Computed values

Crystal & Space group & Case & Functional & Remark & Result & observed \\
\hline
lithium silver copper bromide LiAg₂CuBr₄ & Pmn2₁ & - & r2SCAN+rVV10 & - & hull distance 57 meV per atom; cohesive energy 2.94 eV per atom; mass density 4.81 g/cm^3 & - \\
Ni-Rh-Al compound NiRh₅Al₆ & Immm & - & DFT-r2SCAN & - & mean atomic volume 13 A^3/atom & - \\
lanthanum scandium platinum germanide La₂ScPt₄Ge₃ & P4̄m2 & - & DFT-r2SCAN & - & bare conduction-electron plasma energy Ep 3.36 eV; minimum unscreened plasma energy over polarizations 2.83 eV; first (lowest) plasmon energy 13.75 eV; solar-weighted absorptance of an optically thick sample 49 %; visible transmittance T_vis at a film thickness of 10 nm 36 %; width of the hyperbolic region 0.00 eV & - \\
silver cadmium indium selenide AgCd₂InSe₄ & I4̄2m & - & r2SCAN+rVV10 & - & conduction-band density-of-states effective mass 0.082 m_0; effective DOS Nc (T = 300 K) 5.9e+17 cm^-3; energy separation between the two lowest conduction bands 2.27 eV; valence-band hole effective mass 0.68 m_0; mdh* 0.81 m_0; 300 K effective density of valence-band states NV 1.8e+19 cm^-3 & - \\
zirconium copper indium nitride Zr₄CuInN₂ & P6̄m2 & - & DFT-r2SCAN & - & Zr 4d projected DOS at the Fermi level (states/eV per Zr atom) 0.78; Cu 3d projected DOS at the Fermi level (states/eV per Cu atom) 0.14; In 5s projected DOS at the Fermi level (states/eV per In atom) 0.016; In 5p projected DOS at the Fermi level (states/eV per In atom) 0.14; N 2p projected DOS at the Fermi level (states/eV per N atom) 0.11 & - \\
Ti2Rh5Ir & Amm2 & - & DFT-r2SCAN & - & intensity reflection coefficient at 450 nm 68 %; intensity reflection coefficient at 550 nm 65 %; intensity reflection coefficient at 633 nm 61 %; intensity reflection coefficient at 650 nm 60 % & - \\
Be6Al4Si8C11N4 & P3m1 & - & DD-r2SCANH & - & energy by which the lowest direct gap exceeds the band gap with the DD-r2SCANH functional 1.32 eV & - \\
Ni-Pt compound NiPt & Pm & - & DFT-r2SCAN & - & net magnetization 0.54 T; spin polarization at the Fermi level -54 % & NiPt (disordered, Fm-3m): saturation moment per atom 0.25 μB (disordered, vibrating sample magnetometer) \\
V-Pd-Pt compound VPd₃Pt₂ & Cmmm & - & DFT-r2SCAN & - & imaginary part of the interband dielectric function at 0.5 eV 95; imaginary part of the interband dielectric function at 0.75 eV 82; imaginary part of the interband dielectric function at 1 eV 62; imaginary part of the interband dielectric function at 1.25 eV 50; imaginary part of the interband dielectric function at 1.5 eV 40; imaginary part of the interband dielectric function at 2 eV 34 & - \\
Lu₅Ge₃O & I4/mcm & - & DFT-r2SCAN & - & formation energy per atom -1.4 eV per atom & - \\
zirconium tin oxide Zr₃SnO₈ & I4̄2m & electron carriers & HSE06+SOC & - & Seebeck coefficient at 600 K and a carrier concentration of 1e+18 cm⁻³ -661 μV/K; Seebeck coefficient at 600 K and a carrier concentration of 1e+19 cm⁻³ -465 μV/K; Seebeck coefficient at 600 K and a carrier concentration of 1e+20 cm⁻³ -283 μV/K; Seebeck coefficient at 600 K and a carrier concentration of 1e+21 cm⁻³ -152 μV/K & - \\
barium calcium silver arsenide BaCaAg₂As₂ & P3̄m1 & +2% biaxial strain in the (11-20) plane & PET-MAD-S 1.6 (machine-learned potential) & - & mean atomic volume 26 A^3/atom & - \\
barium palladium neptunium sulfide BaPdNp₂S₄ & Cmcm & - & DFT-r2SCAN & - & average electron effective mass 0.90 m_0 & - \\
mercury rhodium plutonium oxide HgRhPuO₆ & P3̄1c & - & DFT-r2SCAN & - & hull distance 121 meV per atom; cohesive energy 4.39 eV per atom; mass density 8.90 g/cm^3; formation energy per atom including spin-orbit coupling -1.546 eV per atom & - \\
ZnIn2Te4 & I-42m & - & r2SCAN and r2SCAN+rVV10 & - & electronic contribution to the dielectric constant 8.76; ε_ionic 3.01; refractive index 2.96; birefringence Δn 0.010; optical reflectivity at photon energies below Eg 0.245; electronic polarizability αe 40.5 Å³ per formula unit & - \\
Y-Co-Pt compound Y₂CoPt & Amm2 & - & DFT-r2SCAN & - & mean atomic volume 22 A^3/atom & - \\
NaCl(100) [Fm3̄m]/CdTe(110) [F4̄3m] stack & - & - & r2SCAN+rVV10 & - & separation work 0.160 J m⁻²; minimum interfacial distance 3.27 angstrom; interface dipole Δ -0.0622 eV & - \\
Cu6AuSn & P-6m2 & - & SevenNet-l3i5 (machine-learned potential) & - & mean atomic volume 14 A^3/atom & - \\
wurtz-stannite Ag₂CdSiS₄ & - & electron carriers & r2SCAN+SOC & - & Seebeck coefficient at 300 K and a carrier concentration of 1e+18 cm⁻³ -302 μV/K; Seebeck coefficient at 300 K and a carrier concentration of 1e+19 cm⁻³ -128 μV/K; Seebeck coefficient at 300 K and a carrier concentration of 1e+20 cm⁻³ -34 μV/K & - \\
indium vanadium oxide InVO₄ & Cmcm & - & DFT-PBEsol & - & lowest zone-centre optic mode frequency (negative when imaginary) 101.8 1/cm; lattice thermal conductivity (κxx + κyy + κzz)/3 at 300 K 10.48 W m-1 K-1; average κL at 300 K (isotopically pure) 10.50 W m-1 K-1 & - \\
strontium cobalt ruthenium arsenide SrCoRuAs₂ & I4̄m2 & - & DFT-r2SCAN & - & imaginary part of the interband dielectric function at 3 eV 7.0; imaginary part of the interband dielectric function at 5 eV 8.5 & - \\
SnSb₃Te₆ & Cm & - & r2SCAN+rVV10 & - & Sn 5s projected DOS at the Fermi level (states/eV per Sn atom) 0.43; Sn 5p projected DOS at the Fermi level (states/eV per Sn atom) 0.078; Sb 5s projected DOS at the Fermi level (states/eV per Sb atom) 0.056; Sb 5p projected DOS at the Fermi level (states/eV per Sb atom) 0.077; Te 5s projected DOS at the Fermi level (states/eV per Te atom) 0.006; Te 5p projected DOS at the Fermi level (states/eV per Te atom) 0.35 & - \\
rubidium yttrium oxide RbYO₂ & R3̄m & Rb_Y & DFT-HSE06 & further charges may be stable & ε(2−/−) − Ev 1.23 eV; Ec − ε(2−/−) 3.93 eV & - \\
lithium cerium nitride Li₂CeN₂ & P3̄m1 & at 300 K & DFT-r2SCAN & - & wavenumber below which modes carry 50% of the heat in a polycrystal with 100 nm grains 98 1/cm; wavenumber below which modes carry 90% of the heat in a polycrystal with 100 nm grains 186 1/cm & - \\
Sc-Mn-Al compound ScMnAl₅ & P4/mmm & - & DFT-r2SCAN & - & average Bader volume of Sc 11.5 Å3; average Bader volume of Mn 25.0 Å3; average Bader volume of Al 16.4 Å3 & - \\
Au2PtIn & I-4m2 & - & DFT-r2SCAN & - & In 5p electron count per atom (filled states) 2.3; mean energy of the filled indium 5p states measured from the Fermi level -4.56 eV & - \\
GeS(100) [Pnma]/TaVO₅(100) [Pnma] heterojunction & - & - & r2SCAN+rVV10 with HSE06 band edges & - & valence band offset (GeS relative to TaVO₅) 3.08 eV; conduction band offset (GeS relative to TaVO₅) 1.27 eV & - \\
simple cubic Bi & Pm-3m & - & r2SCAN+rVV10 & - & plasma frequency ωp 12.01 eV; Fermi-surface rms average of vF 18.8 ×10⁵ m/s; ρλ 6.58 ×10⁻¹⁶ Ω m² & - \\
BaF₂(110) [Fm3̄m]/Cu₂CdGeTe₄(110) [I4̄2m] stack & - & - & r2SCAN+rVV10 & - & separation work 0.453 J m⁻²; minimum interfacial distance 2.00 angstrom; interface dipole Δ -1.49 eV & - \\
NaI(100) [Fm3̄m]/RuTe₂(100) [Pa3̄] heterojunction & - & - & r2SCAN+rVV10 with HSE06 band edges & - & valence band offset (NaI relative to RuTe₂) -1.42 eV; conduction band offset (NaI relative to RuTe₂) 2.35 eV & - \\
Fe-Ru-Al compound FeRuAl₂ & P4/mmm & - & DFT-r2SCAN & - & first-neighbor distance r(Fe–Al) 2.56 angstrom; first-neighbor distance r(Ru–Al) 2.56 angstrom & - \\
V₂O₃(SeO₄)₂ & C2/c & - & r2SCAN+rVV10 & - & G 32 GPa; elastic modulus 78 GPa & - \\